| Compound | Space group | Case | Theory | Remark | Result |
|---|---|---|---|---|---|
| WSi5C6 | P3m1, #156 | - | r2SCAN+D3(BJ)-ATM | - | average volume per atom 11 A^3/atom |
| Na3NiRh3S8 | R-3m | - | r²SCAN | - | average Bader charge of Na 0.86 e; average Bader charge of Ni 0.76 e; average Bader charge of Rh 0.64 e; average Bader charge of S -0.66 e |
| magnesium metavanadate | C2/c, #15 | at T = 600 K | r²SCAN | - | intragranular κ_lat along the a axis (grain size 100 nm) 1.7 W/m·K; b-axis κ_ph within one 100 nm crystallite 1.6 W/m·K; phonon thermal conductivity in the c direction inside one 100 nm grain 2.6 W/m·K |
| PbHg3ZnS5 | R3m | - | PBEsol | - | m_e* 0.08 m₀ |
| U2CN2 | P-3m1 | (0001) surface | r²SCAN | - | workfunction 4.0 eV |
| AlIrHfMg | F-43m, #216 | - | r²SCAN | - | centre of the most intense infrared absorption band 140 cm⁻¹; integrated molar absorption coefficient of the strongest IR band 1102 km/mol; combined IR intensity of all vibrational modes 1621 km/mol; highest LO frequency of the IR-active modes 343 cm⁻¹ |
| Pt2Ni3Fe | Fmmm, #69 | - | r²SCAN | - | average Bader charge of Fe 0.76 e; average Bader charge of Ni 0.18 e; average Bader charge of Pt -0.65 e |
| Aurivillius-phase W2Bi2O9 | Pbcn, #60 | vacant oxygen site (Va_O), defect on 8d at 0.25, 0.01, 0.41, under the growth conditions where it forms most easily | r2SCAN with HSE06 band edges | - | charge-state +2 formation energy (E_F at the VB maximum) -4.10 eV |
| PtRuNiU | Pmmm, #47 | - | r²SCAN | - | unsigned quadrupole coupling constant (QCC) of Ru 125 MHz; frequency of the uppermost Ru NQR line 36.6 MHz |
| Sc4GeC2Bi | P-6m2 | - | r²SCAN | - | reflectance at 450 nm 47 %; reflectance at 550 nm 51 %; reflectance at 633 nm 54 %; reflectance at 650 nm 54 % |
| melt-quenched amorphous Al0.68Mg0.32O1.01N0.22 | - | - | r2SCAN+rVV10 | a learned potential made the glass | density 3.047 g/cc; elastic modulus (E) 153.603 GPa; average cation coordination number 4.420; average nearest-neighbor bond length 1.894 Å; ΔE_f -2.764 eV per atom |
| amorphous Sc2O3 | - | interstitial O | HSE06 | this method missed its lab check; a learned potential made the glass | standard deviation of the vertical +1 → 0 trap level above the valence band edge, taken over sites 0.29 eV; standard deviation of the vertical -1 → -2 trap level above the valence band edge, taken over sites 0.48 eV; standard deviation of the vertical -2 → -1 trap level above the valence band edge, taken over sites 0.13 eV |
| BaAgGe | Pmma | - | r²SCAN | - | real part of the dielectric function at 633 nm 6.6; ε″(633 nm) 10 |
| InPd14Y | P4/mmm, #123 | - | r²SCAN | - | partial DOS of Y 4d states at E_F per eV and Y atom 0.13; partial DOS of Pd 4d states at E_F per eV and Pd atom 0.94; partial DOS of In 5s states at E_F per eV and In atom 0.078; partial DOS of In 5p states at E_F per eV and In atom 0.18 |
| HfGa2BaO6 | P4/mmm, #123 | - | PBEsol | - | ΔE_f -2.3 eV per atom |
| Ga2Mg3Se6 | R3, #146 | at T = 300 K | r2SCAN+rVV10 | - | frequency ω at which the normalized cumulative κ_L reaches 50% 31 cm⁻¹; frequency ω at which the normalized cumulative κ_L reaches 90% 86 cm⁻¹ |